DFT results

Formula, Space group, Method, Contrast of the reflectance between polarisations at 633 nm [points], Mean ε2 of the transitions between bands from 800 to 2500 nm, Mean absorption of a small sphere in water from 700 to 1350 nm [μm² per μm³], Mean absorption of a small sphere in water from 400 to 700 nm [μm² per μm³]
MgHfZrN3, "Imm2, no. 44", r2SCAN meta-GGA, 81, 0.7, 19.4, 18.5